First-principles data

We ran r²SCAN on Cu₅GaP (P4/mmm, No. 123) and found that its electrons per atom (filled shells, P 3p) is 4.3 and its band centre from the Fermi level (filled shells, P 3p) is -4.92 eV.

We ran r2SCAN+rVV10 on Rb₃K₂InCl₆ (C2/m, No. 12) and found that its electrons per atom (filled shells, Rb 4p) is 6.0, its band centre from the valence band top (filled shells, Rb 4p) is -9.88 eV, its electrons per atom (filled shells, K 3p) is 6.0, its band centre from the valence band top (filled shells, K 3p) is -12.50 eV, its electrons per atom (filled shells, In 5s) is 1.9 and its band centre from the valence band top (filled shells, In 5s) is -1.97 eV.

We ran r2SCAN+rVV10 on C₁₂H₉ClN₂O (P1̄, No. 2) and found that its electrons per atom (filled shells, C 2p) is 2.7, its band centre from the valence band top (filled shells, C 2p) is -5.16 eV, its electrons per atom (filled shells, H 1s) is 0.7, its band centre from the valence band top (filled shells, H 1s) is -6.27 eV, its electrons per atom (filled shells, O 2p) is 4.7 and its band centre from the valence band top (filled shells, O 2p) is -3.18 eV.

We ran r2SCAN+rVV10 on (N₂H₆)(AsF₃)F₂ (Ama2, No. 40) and found that its electrons per atom (filled shells, As 4s) is 1.6, its band centre from the valence band top (filled shells, As 4s) is -5.94 eV, its electrons per atom (filled shells, As 4p) is 1.3, its band centre from the valence band top (filled shells, As 4p) is -3.69 eV, its electrons per atom (filled shells, N 2p) is 3.8 and its band centre from the valence band top (filled shells, N 2p) is -6.06 eV.

We ran r²SCAN on IrCdTlH₆ (P312, No. 149) and found that its electrons per atom (filled shells, Tl 6p) is 0.9, its band centre from the valence band top (filled shells, Tl 6p) is -3.12 eV, its electrons per atom (filled shells, H 1s) is 1.2 and its band centre from the valence band top (filled shells, H 1s) is -3.39 eV.

When La₆Os₂PtBr₃ (C2/m, No. 12) is calculated with r2SCAN+rVV10, the electrons per atom (filled shells, Pt 5d) is 8.9, the band centre from the Fermi level (filled shells, Pt 5d) is -3.65 eV, the electrons per atom (filled shells, Br 4p) is 5.4 and the band centre from the Fermi level (filled shells, Br 4p) is -5.45 eV.

We ran r²SCAN on La₂ScAl₂ (P4/mbm, No. 127) and found that its electrons per atom (filled shells, Al 3p) is 2.4 and its band centre from the Fermi level (filled shells, Al 3p) is -1.23 eV.

When Hf₂Cr₂Si₂C (C2/m, No. 12) is calculated with r²SCAN, the electrons per atom (filled shells, Hf 5d) is 3.1, the band centre from the Fermi level (filled shells, Hf 5d) is -3.19 eV, the electrons per atom (filled shells, Cr 3d) is 5.2, the band centre from the Fermi level (filled shells, Cr 3d) is -2.49 eV, the electrons per atom (filled shells, Si 3p) is 3.0 and the band centre from the Fermi level (filled shells, Si 3p) is -4.00 eV.

We ran r²SCAN on La₃Au₂Zn₃ (Cmcm, No. 63) and found that its electrons per atom (filled shells, Zn 3d) is 9.9 and its band centre from the Fermi level (filled shells, Zn 3d) is -7.40 eV.

When V₂IrC (R3̄m, No. 166) is calculated with r²SCAN, the electrons per atom (filled shells, V 3d) is 3.9, the band centre from the Fermi level (filled shells, V 3d) is -2.94 eV, the electrons per atom (filled shells, Ir 5d) is 7.9, the band centre from the Fermi level (filled shells, Ir 5d) is -3.42 eV, the electrons per atom (filled shells, C 2p) is 3.3 and the band centre from the Fermi level (filled shells, C 2p) is -4.83 eV.

When C₈H₁₁ClN₄S (P1̄, No. 2) is calculated with r2SCAN+rVV10, the electrons per atom (filled shells, C 2p) is 2.6, the band centre from the valence band top (filled shells, C 2p) is -5.74 eV, the electrons per atom (filled shells, H 1s) is 0.7, the band centre from the valence band top (filled shells, H 1s) is -5.75 eV, the electrons per atom (filled shells, N 2p) is 3.4 and the band centre from the valence band top (filled shells, N 2p) is -4.08 eV.

We ran r²SCAN on WMnRu₂ (Fm3̄m, No. 225) and found that its electrons per atom (filled shells, W 5d) is 4.7, its band centre from the Fermi level (filled shells, W 5d) is -3.67 eV, its electrons per atom (filled shells, Mn 3d) is 5.5, its band centre from the Fermi level (filled shells, Mn 3d) is -2.90 eV, its electrons per atom (filled shells, Ru 4d) is 7.4 and its band centre from the Fermi level (filled shells, Ru 4d) is -3.14 eV.